First-principles data

We ran BLYP on CeRu₂Si₂ (I4/mmm, tetragonal) and found that its unit cell volume is 181.7 Å³ and its number of atoms in the cell is 10. When ScGa<sub>2</sub> (P6/mmm, No. 191) is calculated with revTPSS, the unit cell volume is 51.08 Å³, the number of formula units Z is 1 and the volume per atom is 17.03 Å³. We ran HSE06 hybrid DFT on Li<sub>6</sub>Be<sub>3</sub>SiGe<sub>2</sub> (Imm2, No. 44) and found that its unit cell volume (24 atoms) is 286.7 Å³. We ran HSE06 hybrid DFT on Na<sub>2</sub>ThAg<sub>2</sub>Se<sub>4</sub> (C2/m, No. 12) and found that its unit cell volume (18 atoms) is 463.1 Å³. When ferroelectric lithium tantalate is calculated with CHGNet 0.3.0 (machine-learned potential), the unit cell volume (hexagonal axes, Z = 6) is 328.1 Å³. We ran PET-MAD-S 1.6 (machine-learned potential) on Ba<sub>8</sub>Cu<sub>3</sub>Au (C2/m, No. 12) and found that its unit cell volume is 972.9 Å³, its number of formula units Z is 2 and its volume per atom is 40.54 Å³. When LiFeSe<sub>2</sub> (P4<sub>2</sub>/mcm, No. 132) is calculated with r2SCAN+rVV10, the unit cell volume (8 atoms) is 180.3 Å³. When AgCuNiSn (F-43m, No. 216) is calculated with PET-OMat-S (machine-learned potential), the unit cell volume (16 atoms) is 248.2 Å³. When Na<sub>2</sub>Ca(O<sub>2</sub>)<sub>2</sub> (Immm, No. 71) is calculated with r2SCAN+rVV10, the unit cell volume is 203.6 Å³ and the number of formula units Z is 2. We ran WC on potassium phosphide (K<sub>3</sub>P) (Fm-3m, No. 225) and found that its unit cell volume is 480.8 Å³ and its number of atoms in the cell is 16. We ran N12 on HgZn<sub>3</sub>SeTe<sub>3</sub> (R3m, No. 160) and found that its unit cell volume (hexagonal axes) is 682.8 Å³ and its number of formula units Z is 3. We ran r2SCAN+rVV10 on Tl<sub>2</sub>Cd<sub>3</sub>Te<sub>4</sub> (C2/c, No. 15) and found that its unit cell volume (Z = 4) is 1220 Å³.